Computed values

rhombohedral titanium aluminum carbide Ti₂AlC (space group R-3m), biaxial ε_∥ = -0.5%, (11-20) plane
functional: r²SCAN
lowest Γ-point phonon frequency excluding acoustic modes (imaginary reported as negative): 184.8 cm⁻¹

monoclinic potassium strontium plutonium oxide KSr₂PuO₆ (space group P2₁/c)
functional: r2SCAN+U
E_hull: 0.0 meV per atom
density: 5.64 g/cm3

monoclinic Mg6 Se1 Te5 (space group C2/m), temperature: 300, mass of: Te, mass: 32.1
functional: Boltzmann equation in the hybrid HSE06, with Te's mass set to 32.1
average lattice thermal conductivity at 300 K from the Boltzmann transport equation (HSE06, mass of one element changed): 2.13 W/m·K
lattice thermal conductivity along the most conductive direction at 300 K from the Boltzmann transport equation (HSE06, atomic mass of one element changed): 2.32 W/m·K
phonon thermal conductivity κ_ph in the lowest-κ direction at 300 K, from the Boltzmann equation with the HSE06 hybrid functional and a modified mass for one element: 1.98 W/m·K
phonon thermal conductivity anisotropy (highest/lowest direction) at 300 K from the Boltzmann equation in HSE06, with mass substitution on one element: 1.17
average isotopically pure lattice thermal conductivity at 300 K (BTE, HSE06, atomic mass of one element changed): 2.14 W/m·K
average phonon linewidth-to-frequency ratio at 300 K from the HSE06 Boltzmann transport equation with the mass of one element altered: 6.92 %

monoclinic Se1 Sn1 Te1 Tl2 (space group P2₁/m)
functional: r2SCAN+rVV10
Se 4p partial density of states at the Fermi level per eV per Se atom: 0.020

monoclinic lithium palladium rhodium oxide Li₂PdRh₂O₆ (space group C2/m)
functional: r²SCAN
E_hull: 69 meV per atom
E_coh: 4.37 eV per atom
density: 6.16 g/cm3

rhombohedral Li₆Pt₂Cu intermetallic (space group R-3m)
functional: r²SCAN
D(E_F): 0.26 per eV per atom

monoclinic Cu2 Ga2 Se3 Te1 (space group C2)
functional: r²SCAN
lowest Γ-point phonon frequency excluding acoustic modes (imaginary reported as negative): 63.12 cm⁻¹

monoclinic As2 Mg1 O8 Sn1 (space group C2/m)
functional: r²SCAN
atomic volume: 12.3 Å^3/atom

Rh (111)/TiN (110) stack
functional: r2SCAN+rVV10
work of separation: 4.17 J m-2
interfacial work of adhesion (bounded above by 2γ of the metal): 4.17 J m-2
wetting angle: 55.8 degrees
interface spacing: 2.03 Å

trigonal potassium silver cobalt hydride K₂AgCoH₆ (space group P-3m1), neutral K-site vacancy (V_K), supercell of 30 atoms
functional: PBEsol+SOC
net spin magnetic moment per cell: 0.997 μ_B
maximum local spin moment: 0.346 μ_B
magnitude of the largest atomic orbital magnetic moment: 0.051 μ_B

monoclinic strontium neptunium molybdenum oxide Sr₂NpMoO₆ (space group P2₁/c)
functional: r2SCAN+U
avg. Bader charge (Sr): 1.62 e
avg. Bader charge (Np): 2.60 e
avg. Bader charge (Mo): 2.01 e
avg. Bader charge (O): -1.31 e

rhombohedral lithium hexafluoroarsenate (space group R-3)
functional: r²SCAN
electron DOS effective mass: 1.2 m₀
effective conduction band density of states (300 K): 3.3e+19 cm^-3
m_h*: 26 m₀
m_dh*: 48 m₀
effective density of states in the valence band at 300 K: 8.4e+21 cm^-3
ΔE(VB1–VB2): 0.00 eV